First-principles data

Q: What does r2SCAN + spin-orbit coupling give for electrons in Ca4BiSbO in I4mm (remark: The undoped crystal's own electrons and holes change the coefficient by 10 μV/K or more up to 10¹⁸ per cm³ at 900 K, and the second set's often at heavier doping and lower temperature too. Those values hang on the gap, and on giving electrons and holes the same relaxation time. r2SCAN usually makes a gap too narrow. HSE06 gives these bands a gap of 1.09 eV)?
A: The Seebeck coefficient at 300 K (doping 1e+18 per cm³) is -346 μV/K, the Seebeck coefficient at 300 K (doping 1e+19 per cm³) is -163 μV/K and the Seebeck coefficient at 300 K (doping 1e+20 per cm³) is -52 μV/K.

Task: estimate the r2SCAN + spin-orbit coupling result for holes in Pd3Pb2S2 in R-3m (remark: The undoped crystal's own electrons and holes change the coefficient by 10 μV/K or more up to 10²¹ per cm³ at 300 K, up to 10²¹ at 600 K and up to 10²¹ at 900 K, and the second set's often at heavier doping and lower temperature too. Those values, of which some even have their sign reversed, hang on the overlap, and on giving electrons and holes the same relaxation time. r2SCAN can close a real gap).
Answer: Seebeck coefficient at 300 K (doping 1e+18 per cm³) -19 μV/K, Seebeck coefficient at 300 K (doping 1e+19 per cm³) -19 μV/K, Seebeck coefficient at 300 K (doping 1e+20 per cm³) -14 μV/K and Seebeck coefficient at 300 K (doping 1e+21 per cm³) 18 μV/K

Task: estimate the HSE06 + spin-orbit coupling result for hole carriers in As$_6$O$_{11}$Sr$_2$ in P1.
Answer: Seebeck coefficient at 300 K (doping 1e+18 per cm³) 613 μV/K, Seebeck coefficient at 300 K (doping 1e+19 per cm³) 416 μV/K, Seebeck coefficient at 300 K (doping 1e+20 per cm³) 225 μV/K and Seebeck coefficient at 300 K (doping 1e+21 per cm³) 69 μV/K

Q: What does HSE06 + spin-orbit coupling give for hole carriers in Li$_8$O$_6$Pt in R-3 (remark: The holes are so heavy that they may hop rather than move in bands, which the calculation assumes)?
A: The Seebeck coefficient at 300 K (doping 1e+18 per cm³) is 787 μV/K, the Seebeck coefficient at 300 K (doping 1e+19 per cm³) is 589 μV/K, the Seebeck coefficient at 300 K (doping 1e+20 per cm³) is 390 μV/K and the Seebeck coefficient at 300 K (doping 1e+21 per cm³) is 194 μV/K.

Task: estimate the HSE06 + spin-orbit coupling result for hole carriers in AuClTe$_2$ in Cmcm.
Answer: Seebeck coefficient at 300 K (doping 1e+20 per cm³) 22 μV/K

Task: estimate the HSE06 + spin-orbit coupling result for electrons in MgZnO2 in Pna21.
Answer: Seebeck coefficient at 300 K (doping 1e+18 per cm³) -351 μV/K, Seebeck coefficient at 300 K (doping 1e+19 per cm³) -166 μV/K and Seebeck coefficient at 300 K (doping 1e+20 per cm³) -46 μV/K

Q: What does r2SCAN + spin-orbit coupling give for hole carriers in AgF$_6$P in Fm-3m (remark: The holes are so heavy that they may hop rather than move in bands, which the calculation assumes)?
A: The Seebeck coefficient at 300 K (doping 1e+18 per cm³) is 837 μV/K, the Seebeck coefficient at 300 K (doping 1e+19 per cm³) is 638 μV/K, the Seebeck coefficient at 300 K (doping 1e+20 per cm³) is 440 μV/K and the Seebeck coefficient at 300 K (doping 1e+21 per cm³) is 239 μV/K.

Q: What does HSE06 + spin-orbit coupling give for hole carriers in N$_7$Si$_4$SrY in P6$_3$mc?
A: The Seebeck coefficient at 300 K (doping 1e+18 per cm³) is 682 μV/K, the Seebeck coefficient at 300 K (doping 1e+19 per cm³) is 484 μV/K and the Seebeck coefficient at 300 K (doping 1e+20 per cm³) is 287 μV/K.

Q: What does HSE06 + spin-orbit coupling give for electron transport in ordered Ba$_{0.8}$Sr$_{0.2}$O in I4/m?
A: The Seebeck coefficient at 300 K (doping 1e+18 per cm³) is -516 μV/K, the Seebeck coefficient at 300 K (doping 1e+19 per cm³) is -320 μV/K, the Seebeck coefficient at 300 K (doping 1e+20 per cm³) is -140 μV/K and the Seebeck coefficient at 300 K (doping 1e+21 per cm³) is -34 μV/K.

Task: estimate the r2SCAN + spin-orbit coupling result for electron transport in O$_6$Ta$_2$Zn in C2/m.
Answer: Seebeck coefficient at 300 K (doping 1e+18 per cm³) -744 μV/K, Seebeck coefficient at 300 K (doping 1e+19 per cm³) -546 μV/K, Seebeck coefficient at 300 K (doping 1e+20 per cm³) -350 μV/K and Seebeck coefficient at 300 K (doping 1e+21 per cm³) -169 μV/K

Task: estimate the r2SCAN + spin-orbit coupling result for electron transport in P$_3$SbSn$_2$Zn$_2$ in C2 (remark: The undoped crystal's own electrons and holes change the coefficient by 10 μV/K or more up to 10¹⁸ per cm³ at 900 K, and the second set's often at heavier doping and lower temperature too. Those values hang on the gap, and on giving electrons and holes the same relaxation time. r2SCAN usually makes a gap too narrow. HSE06 gives these bands a gap of 1.00 eV).
Answer: Seebeck coefficient at 300 K (doping 1e+18 per cm³) -202 μV/K, Seebeck coefficient at 300 K (doping 1e+19 per cm³) -107 μV/K and Seebeck coefficient at 300 K (doping 1e+20 per cm³) -62 μV/K

Task: estimate the HSE06 + spin-orbit coupling result for hole carriers in MgP$_2$ in Cmce.
Answer: Seebeck coefficient at 300 K (doping 1e+18 per cm³) 453 μV/K, Seebeck coefficient at 300 K (doping 1e+19 per cm³) 259 μV/K, Seebeck coefficient at 300 K (doping 1e+20 per cm³) 103 μV/K and Seebeck coefficient at 300 K (doping 1e+21 per cm³) 33 μV/K

Task: estimate the r2SCAN + spin-orbit coupling result for electron transport in AlCu$_2$InTe$_4$ in I-42m (remark: The undoped crystal's own electrons and holes change the coefficient by 10 μV/K or more up to 10¹⁸ per cm³ at 600 K and up to 10¹⁹ at 900 K, and the second set's often at heavier doping and lower temperature too. Those values hang on the gap, and on giving electrons and holes the same relaxation time. r2SCAN usually makes a gap too narrow. HSE06 gives these bands a gap of 1.00 eV).
Answer: Seebeck coefficient at 300 K (doping 1e+18 per cm³) -376 μV/K, Seebeck coefficient at 300 K (doping 1e+19 per cm³) -188 μV/K, Seebeck coefficient at 300 K (doping 1e+20 per cm³) -60 μV/K and Seebeck coefficient at 300 K (doping 1e+21 per cm³) -25 μV/K

Task: estimate the HSE06 + spin-orbit coupling result for holes in CaRh2O4 in Pnma (remark: The holes are so heavy that they may hop rather than move in bands, which the calculation assumes).
Answer: Seebeck coefficient at 300 K (doping 1e+18 per cm³) 745 μV/K, Seebeck coefficient at 300 K (doping 1e+19 per cm³) 547 μV/K, Seebeck coefficient at 300 K (doping 1e+20 per cm³) 350 μV/K and Seebeck coefficient at 300 K (doping 1e+21 per cm³) 167 μV/K

Task: estimate the r2SCAN + spin-orbit coupling result for electron transport in Ruddlesden–Popper La$_2$Na$_2$O$_{10}$Ti$_3$.
Answer: Seebeck coefficient at 300 K (doping 1e+18 per cm³) -471 μV/K, Seebeck coefficient at 300 K (doping 1e+19 per cm³) -273 μV/K and Seebeck coefficient at 300 K (doping 1e+20 per cm³) -85 μV/K

Q: What does HSE06 + spin-orbit coupling give for electrons in SrCa4Te5 in I4/mmm?
A: The Seebeck coefficient at 300 K (doping 1e+18 per cm³) is -477 μV/K, the Seebeck coefficient at 300 K (doping 1e+19 per cm³) is -283 μV/K, the Seebeck coefficient at 300 K (doping 1e+20 per cm³) is -108 μV/K and the Seebeck coefficient at 300 K (doping 1e+21 per cm³) is -28 μV/K.

Task: estimate the r2SCAN + spin-orbit coupling result for hole carriers in CsGa$_3$ in I-4m2 (remark: The undoped crystal's own electrons and holes change the coefficient by 10 μV/K or more up to 10¹⁹ per cm³ at 600 K and up to 10²⁰ at 900 K, and the second set's often at heavier doping and lower temperature too. Those values hang on the gap, and on giving electrons and holes the same relaxation time. r2SCAN usually makes a gap too narrow. HSE06 gives these bands a gap of 0.43 eV).
Answer: Seebeck coefficient at 300 K (doping 1e+18 per cm³) 538 μV/K, Seebeck coefficient at 300 K (doping 1e+19 per cm³) 349 μV/K, Seebeck coefficient at 300 K (doping 1e+20 per cm³) 170 μV/K and Seebeck coefficient at 300 K (doping 1e+21 per cm³) 49 μV/K

Q: What does HSE06 + spin-orbit coupling give for holes in CaO2 in C2/c?
A: The Seebeck coefficient at 300 K (doping 1e+18 per cm³) is 556 μV/K, the Seebeck coefficient at 300 K (doping 1e+19 per cm³) is 359 μV/K, the Seebeck coefficient at 300 K (doping 1e+20 per cm³) is 173 μV/K and the Seebeck coefficient at 300 K (doping 1e+21 per cm³) is 52 μV/K.

Task: estimate the HSE06 + spin-orbit coupling result for electron transport in GeHfO$_5$Sr in C2/c.
Answer: Seebeck coefficient at 300 K (doping 1e+18 per cm³) -387 μV/K, Seebeck coefficient at 300 K (doping 1e+19 per cm³) -198 μV/K and Seebeck coefficient at 300 K (doping 1e+20 per cm³) -61 μV/K

Q: What does r2SCAN + spin-orbit coupling give for holes in BaCu2SnS4 in C2 (remark: The undoped crystal's own electrons and holes change the coefficient by 10 μV/K or more up to 10¹⁸ per cm³ at 900 K, and the second set's often at heavier doping and lower temperature too. Those values hang on the gap, and on giving electrons and holes the same relaxation time. r2SCAN usually makes a gap too narrow. HSE06 gives these bands a gap of 2.13 eV)?
A: The Seebeck coefficient at 300 K (doping 1e+18 per cm³) is 661 μV/K, the Seebeck coefficient at 300 K (doping 1e+19 per cm³) is 464 μV/K, the Seebeck coefficient at 300 K (doping 1e+20 per cm³) is 273 μV/K and the Seebeck coefficient at 300 K (doping 1e+21 per cm³) is 106 μV/K.

Q: What does HSE06 + spin-orbit coupling give for holes in C2H3KN8O2 in P-1 (remark: The holes are so heavy that they may hop rather than move in bands, which the calculation assumes)?
A: The Seebeck coefficient at 300 K (doping 1e+18 per cm³) is 689 μV/K, the Seebeck coefficient at 300 K (doping 1e+19 per cm³) is 491 μV/K, the Seebeck coefficient at 300 K (doping 1e+20 per cm³) is 293 μV/K and the Seebeck coefficient at 300 K (doping 1e+21 per cm³) is 98 μV/K.

Q: What does r2SCAN + spin-orbit coupling give for holes in Ca4MgS5 in Immm?
A: The Seebeck coefficient at 300 K (doping 1e+18 per cm³) is 527 μV/K, the Seebeck coefficient at 300 K (doping 1e+19 per cm³) is 333 μV/K, the Seebeck coefficient at 300 K (doping 1e+20 per cm³) is 164 μV/K and the Seebeck coefficient at 300 K (doping 1e+21 per cm³) is 57 μV/K.

Task: estimate the r2SCAN + spin-orbit coupling result for electron transport in rhombohedral Bi$_2$Te$_3$ in R-3m (remark: The undoped crystal's own electrons and holes change the coefficient by 10 μV/K or more up to 10¹⁹ per cm³ at 300 K, up to 10¹⁹ at 600 K and up to 10²⁰ at 900 K, and the second set's often at heavier doping and lower temperature too. Those values, of which some even have their sign reversed, hang on the gap, and on giving electrons and holes the same relaxation time. r2SCAN usually makes a gap too narrow. HSE06 gives these bands a gap of 0.09 eV).
Answer: Seebeck coefficient at 300 K (doping 1e+18 per cm³) -21 μV/K, Seebeck coefficient at 300 K (doping 1e+19 per cm³) -178 μV/K and Seebeck coefficient at 300 K (doping 1e+20 per cm³) -56 μV/K

Task: estimate the HSE06 + spin-orbit coupling result for hole carriers in CaSc$_2$Se$_4$ in P2/m.
Answer: Seebeck coefficient at 300 K (doping 1e+18 per cm³) 397 μV/K, Seebeck coefficient at 300 K (doping 1e+19 per cm³) 210 μV/K, Seebeck coefficient at 300 K (doping 1e+20 per cm³) 80 μV/K and Seebeck coefficient at 300 K (doping 1e+21 per cm³) 30 μV/K

Q: What does r2SCAN + spin-orbit coupling give for electron transport in O$_6$PtSr$_3$Zn in R-3c (remark: The electrons are so heavy that they may hop rather than move in bands, which the calculation assumes)?
A: The Seebeck coefficient at 300 K (doping 1e+18 per cm³) is -819 μV/K, the Seebeck coefficient at 300 K (doping 1e+19 per cm³) is -621 μV/K, the Seebeck coefficient at 300 K (doping 1e+20 per cm³) is -423 μV/K and the Seebeck coefficient at 300 K (doping 1e+21 per cm³) is -228 μV/K.

Task: estimate the HSE06 + spin-orbit coupling result for hole carriers in Ruddlesden–Popper Ba$_3$Hf$_2$S$_7$ in I4/mmm.
Answer: Seebeck coefficient at 300 K (doping 1e+18 per cm³) 556 μV/K, Seebeck coefficient at 300 K (doping 1e+19 per cm³) 359 μV/K, Seebeck coefficient at 300 K (doping 1e+20 per cm³) 177 μV/K and Seebeck coefficient at 300 K (doping 1e+21 per cm³) 95 μV/K

Task: estimate the HSE06 + spin-orbit coupling result for holes in Sr2SnTe3 in Immm.
Answer: Seebeck coefficient at 300 K (doping 1e+18 per cm³) 628 μV/K, Seebeck coefficient at 300 K (doping 1e+19 per cm³) 430 μV/K, Seebeck coefficient at 300 K (doping 1e+20 per cm³) 236 μV/K and Seebeck coefficient at 300 K (doping 1e+21 per cm³) 40 μV/K

Task: estimate the r2SCAN + spin-orbit coupling result for electron transport in BaMgO$_2$ in P3$_1$21.
Answer: Seebeck coefficient at 300 K (doping 1e+18 per cm³) -394 μV/K, Seebeck coefficient at 300 K (doping 1e+19 per cm³) -204 μV/K and Seebeck coefficient at 300 K (doping 1e+20 per cm³) -64 μV/K

Q: What does HSE06 + spin-orbit coupling give for electron transport in C$_2$N$_2$O$_2$Sr in R3c?
A: The Seebeck coefficient at 300 K (doping 1e+18 per cm³) is -712 μV/K, the Seebeck coefficient at 300 K (doping 1e+19 per cm³) is -514 μV/K, the Seebeck coefficient at 300 K (doping 1e+20 per cm³) is -316 μV/K and the Seebeck coefficient at 300 K (doping 1e+21 per cm³) is -119 μV/K.

Task: estimate the r2SCAN + spin-orbit coupling result for electron transport in Ag$_2$CdGeSe$_2$Te$_2$ in C2 (remark: The undoped crystal's own electrons and holes change the coefficient by 10 μV/K or more up to 10¹⁸ per cm³ at 600 K and up to 10¹⁹ at 900 K, and the second set's often at heavier doping and lower temperature too. Those values hang on the gap, and on giving electrons and holes the same relaxation time. r2SCAN usually makes a gap too narrow. HSE06 gives these bands a gap of 0.67 eV).
Answer: Seebeck coefficient at 300 K (doping 1e+18 per cm³) -182 μV/K, Seebeck coefficient at 300 K (doping 1e+19 per cm³) -62 μV/K and Seebeck coefficient at 300 K (doping 1e+20 per cm³) -53 μV/K

Task: estimate the HSE06 + spin-orbit coupling result for electron transport in Ba$_2$Ga$_2$O$_7$Si in P2$_1$.
Answer: Seebeck coefficient at 300 K (doping 1e+18 per cm³) -379 μV/K, Seebeck coefficient at 300 K (doping 1e+19 per cm³) -191 μV/K and Seebeck coefficient at 300 K (doping 1e+20 per cm³) -57 μV/K

Task: estimate the r2SCAN + spin-orbit coupling result for electron transport in AsMgPSi in I2$_1$2$_1$2$_1$.
Answer: Seebeck coefficient at 300 K (doping 1e+18 per cm³) -360 μV/K, Seebeck coefficient at 300 K (doping 1e+19 per cm³) -175 μV/K and Seebeck coefficient at 300 K (doping 1e+20 per cm³) -72 μV/K